## NbFeSb (F-43m)
vdW-DF-cx results
Nb spin moment: 0.00 Bohr magnetons
Fe spin moment: 0.00 Bohr magnetons